Calculated properties

We ran r2SCAN on CuRh3Zr2 (P-3m1) and found that its bulk modulus B0 is 188 GPa.

We ran r2SCAN on Ta6WRu3 (P21/m) and found that its product of resistivity and electron mean free path along the least favourable axis is 23.9 ×10⁻¹⁶ Ω m².

When In0.5Ga0.5Sb/In0.25Al0.75Sb on a (001) In0.25Al0.75Sb substrate is calculated with HSE06 + SOC, the conduction band offset of In0.25Al0.75Sb with respect to In0.5Ga0.5Sb is 0.771 eV, the valence band offset of In0.5Ga0.5Sb with respect to In0.25Al0.75Sb is 0.376 eV, the calculated energy gap of In0.5Ga0.5Sb is 0.271 eV and the calculated energy gap of In0.25Al0.75Sb is 1.42 eV.

We ran r2SCAN on AlIn3Ti12 (P4/mmm) and found that its G is 35.2 GPa, its E-modulus is 94.4 GPa, its Poisson's ratio is 0.34, its calculated density is 5.37 g/cc, its bulk modulus under hydrostatic loading is 97.7 GPa and its A^U is 12.

When the (10-10) surface of Co3HfB2 (P6/mmm) (top layer HfCo, then B) is calculated with r2SCAN, the WF is 4.90 eV.

When Ba3Mg2Cu2Sb4 (P-3m1) is calculated with HSE06 + SOC, the Sa (undoped, 300 K) is 520 uV/K, the Sa (undoped, 600 K) is 202 uV/K, the Sa (undoped, 900 K) is 104 uV/K, the Seebeck coefficient Sc of the undoped material at 600 K is -63 uV/K and the Seebeck coefficient Sc of the undoped material at 900 K is -85 uV/K.

We ran r2SCAN on NiCuZnAl (F-43m) and found that its reflection dip wavelength λ_dip is 530 nm and its reflectance at the dip minimum is 26 %.

We ran rVV10 on MoHfS4 (R3m) and found that its calculated bandgap energy is 0.00 eV.

We ran r2SCAN+rVV10 shifted to the HSE06 gap on WKCsS4 (P21/m) and found that its photon energy hν at the 1 per micron onset of direct absorption is 2.93 eV, its calculated absorption onset relative to the band gap is 0.04 eV, its photon energy hν at the 10 per micron onset of direct absorption is 3.20 eV, its optical absorption coefficient for vertical transitions at a wavelength of 589 nm is 0.00 per μm and its ideal solar cell efficiency η (thickness L = 0.5 μm, direct absorption) is 5.4 %.

When the (100) surface of La5Si2P2 (Cmce) (top layer P, then 2 La) is calculated with r2SCAN+rVV10, the directionally averaged tensile surface stress is 0.6 N/m.

We ran r2SCAN on PrLi3P2 (P-3m1) and found that its Vzz(P) is 0.35 ×10²¹ V/m² and its η of the EFG at P is 0.00.

We ran r2SCAN+U on MnNaKO2 (Cccm) and found that its G is 29 GPa and its E-modulus is 74 GPa.

When NpCCl (C2/m) is calculated with HSE06, the calculated min. direct gap is 0.52 eV.

We ran MACE-MPA-0 (machine-learned potential) on TiTa2Ge2Si4 (C222) and found that its enthalpy of formation is -0.42 eV atom⁻¹.

When Hg4MgSeTe4 (Imm2) is calculated with r2SCAN (remark: doubtful: the gap is so narrow that the bands may be crossed or inverted), the calculated smallest valence-to-conduction band gap at the same k-point is 0.032 eV.

When F vacancy in rutile ZnF2 (P42/mnm) is calculated with r2SCAN with HSE06 band edges, the transition level (1+/1−) above Ev is 4.86 eV and the transition level (1+/1−) below Ec is 1.30 eV.

We ran r2SCAN on F_O-Ga_Zn in B4 zinc oxide and found that its association energy (isolated defects minus complex) for (F_O-Ga_Zn)^{2+} from F_O^{1+} + Ga_Zn^{1+} is -0.86 eV.

When Ag3HS2 (R-3m) is calculated with r2SCAN, the nearest-neighbour H–S distance is 1.61 Å and the nearest-neighbour Ag–S distance is 2.36 Å.

When Sb2S2Se (R-3m) is calculated with SCAN+rVV10, the hole eff. mass (directional harmonic avg.) is 0.579 m_0.

We ran r2SCAN+rVV10 shifted to the HSE06 gap on HgNaCsTe2 (I-4m2) and found that its calculated absorption onset relative to the band gap is 0.08 eV, its photon energy hν at the 10 per micron onset of direct absorption is 2.20 eV, its optical absorption coefficient for vertical transitions at a wavelength of 589 nm is 8.0 per μm and its ideal solar cell efficiency η (thickness L = 0.5 μm, direct absorption) is 30.2 %.

We ran rVV10 on Pt2ZrS2Te4 (P3m1) (at a pressure of 1 GPa) and found that its lowest ω_opt(Γ) (< 0 if imaginary) is 27.54 cm⁻¹.

When Rh5MgSc2B2 (P4/mbm) is calculated with r2SCAN, the 3d orbital population per Sc atom (occupied states) is 1.7, the band center ε_3d − EF of occupied Sc states is -2.60 eV, the 4d orbital population per Rh atom (occupied states) is 8.3, the band center ε_4d − EF of occupied Rh states is -2.95 eV, the 2p orbital population per B atom (occupied states) is 2.5 and the band center ε_2p − EF of occupied B states is -4.41 eV.

When In4Se3S (R3m) is calculated with HSE06+D3(BJ), the lowest ω_opt(Γ) (< 0 if imaginary) is 22.91 cm⁻¹.

When glassy Ti-Si-O (cation ratio Ti:Si = 62:38) is calculated with r2SCAN+rVV10 (remark: a learned potential made the glass), the mass density (ρ) is 3.092 g/cc, the E-modulus is 80.848 GPa, the average cation coordination number is 4.793, the average bond length d_avg is 1.808 Å and the energy of formation is -3.135 eV atom⁻¹.

We ran r2SCAN+rVV10 on glassy aluminum silicon boron oxide (Al0.53Si0.29B0.18O1.645) (remark: a learned potential made the glass) and found that its mass density (ρ) is 2.59 g/cc.

We ran HSE12s on Ru4LaCaP4 (Cmmm) and found that its DOS within ~0.4 eV of EF is 0.280 states/eV per atom, its arithmetic mean of the Voigt and Reuss shear moduli is 69.40 GPa, its E_VRH is 164.4 GPa, its maximum zone-centre vibrational frequency of the computational cell is 422.7 cm⁻¹, its CaRu2P2–LaRu2P2 mixing energy (I4/mmm endmembers as reference) is 8.826 meV per atom and its Poisson's ratio νH in the Hill approximation is 0.185.

When RhCuKF6 (Imma) is calculated with r2SCAN+U, the volume is 15.2 Å3/atom.

When crystalline IrZn on amorphous Al2O3 with 4.5 O/nm² between them is calculated with r2SCAN with HSE06 band edges (remark: a learned potential made the glass; doubtful), the Schottky barrier height for holes is 2.931 eV.

We ran HSE06 on fluorine interstitial at the NiGe(010)/Ge(001) interface (areal density 1.55 × 10¹⁴ cm⁻²) (remark: another sort of site lies lower; a coarse k-mesh; a lone dopant may differ; an idealized interface; the same calculation in r2SCAN failed its lab check) and found that its electron barrier change due to interface doping, ΦBn(doped) − ΦBn(clean) is -0.16 eV.

We ran r2SCAN on V3MnFe (C2/m) and found that its net spin moment is 0.12 μ_B/atom.

We ran r2SCAN+rVV10 on KPdPS4 (P42/mnm) and found that its E_hull is 8 meV per atom, its crystal binding energy relative to isolated atoms is 3.75 eV atom⁻¹ and its calculated density is 2.65 g/cc.

We ran PBEsol on GaNi2PtSc4 (R-3m) (remark: without LO-TO splitting) and found that its highest Γ-point phonon frequency is 257 cm⁻¹.